Simulation summary

SevenNet-l3i5 (machine-learned potential) run on Mg4SnSiGe2O12 (space group P1) finished: unit-cell volume = 228.6 Å³, number of formula units Z = 1
r2SCAN+U run on CeLuO3 (space group Pnma) finished: unit-cell volume (Z = 4) = 288.8 Å³